a-Bi0.41La0.3W0.19Te0.1O1.84 by r2SCAN+rVV10 (remark: a learned potential made the glass; this method failed its lab check; its conductivities tend to be low) => Allen–Feldman thermal conductivity κAF at 300 K 0.451 W/(m·K), thermal diffusivity (300 K) 0.233 mm²/s
amorphous Al79Sr21 oxide by r2SCAN+rVV10 (remark: a learned potential made the glass; this method failed its lab check; its conductivities tend to be low) => Allen–Feldman thermal conductivity κAF at 300 K 1.02 W/(m·K), thermal diffusivity (300 K) 0.462 mm²/s
amorphous As39Ge9Se52 by r2SCAN+rVV10 (remark: a learned potential made the glass; this method failed its lab check; its conductivities tend to be low) => Allen–Feldman thermal conductivity κAF at 300 K 0.148 W/(m·K), thermal diffusivity (300 K) 0.109 mm²/s
amorphous Ta85W15 oxide by r2SCAN+rVV10 (remark: a learned potential made the glass; this method failed its lab check; its conductivities tend to be low) => Allen–Feldman thermal conductivity κAF at 300 K 0.605 W/(m·K), thermal diffusivity (300 K) 0.297 mm²/s
a-C-Si-N (21 at.% Si and 16 at.% N, balance C, ρ = 2.196 g/cm³) by r2SCAN+rVV10 (remark: a learned potential made the glass; this method failed its lab check; its conductivities tend to be low) => Allen–Feldman thermal conductivity κAF at 300 K 1.17 W/(m·K), thermal diffusivity (300 K) 0.685 mm²/s
a-Te0.87Sb0.13 by r2SCAN+rVV10 (remark: a learned potential made the glass; this method failed its lab check; its conductivities tend to be low) => Allen–Feldman thermal conductivity κAF at 300 K 0.150 W/(m·K), thermal diffusivity (300 K) 0.133 mm²/s
amorphous silicon magnesium oxynitride (Si0.64Mg0.36O0.461N0.786) by r2SCAN+rVV10 (remark: a learned potential made the glass; this method failed its lab check; its conductivities tend to be low) => Allen–Feldman thermal conductivity κAF at 300 K 1.21 W/(m·K), thermal diffusivity (300 K) 0.548 mm²/s
amorphous Hf50Al28Si22 oxide by r2SCAN+rVV10 (remark: a learned potential made the glass; this method failed its lab check; its conductivities tend to be low) => Allen–Feldman thermal conductivity κAF at 300 K 0.738 W/(m·K), thermal diffusivity (300 K) 0.315 mm²/s
amorphous Si52Li23B16La9 oxide by r2SCAN+rVV10 (remark: a learned potential made the glass; this method failed its lab check; its conductivities tend to be low) => Allen–Feldman thermal conductivity κAF at 300 K 0.764 W/(m·K), thermal diffusivity (300 K) 0.379 mm²/s
a-Te0.83Ge0.1S0.07 by r2SCAN+rVV10 (remark: a learned potential made the glass; this method failed its lab check; its conductivities tend to be low) => Allen–Feldman thermal conductivity κAF at 300 K 0.131 W/(m·K), thermal diffusivity (300 K) 0.115 mm²/s
glassy S47Se23Te16Ge14 by r2SCAN+rVV10 (remark: a learned potential made the glass; this method failed its lab check; its conductivities tend to be low) => Allen–Feldman thermal conductivity κAF at 300 K 0.136 W/(m·K), thermal diffusivity (300 K) 0.105 mm²/s
a-Hf0.31Y0.29Zr0.26Al0.14O1.78 by r2SCAN+rVV10 (remark: a learned potential made the glass; this method failed its lab check; its conductivities tend to be low) => Allen–Feldman thermal conductivity κAF at 300 K 0.883 W/(m·K), thermal diffusivity (300 K) 0.359 mm²/s
amorphous Sb55Ge10Te26Se9 by r2SCAN+rVV10 (remark: a learned potential made the glass; this method failed its lab check; its conductivities tend to be low) => Allen–Feldman thermal conductivity κAF at 300 K 0.155 W/(m·K), thermal diffusivity (300 K) 0.125 mm²/s
a-Ge0.39Se0.27S0.22P0.12 by r2SCAN+rVV10 (remark: a learned potential made the glass; this method failed its lab check; its conductivities tend to be low) => Allen–Feldman thermal conductivity κAF at 300 K 0.206 W/(m·K), thermal diffusivity (300 K) 0.138 mm²/s
a-La0.52Nb0.48O1.98 by r2SCAN+rVV10 (remark: a learned potential made the glass; this method failed its lab check; its conductivities tend to be low) => Allen–Feldman thermal conductivity κAF at 300 K 0.696 W/(m·K), thermal diffusivity (300 K) 0.321 mm²/s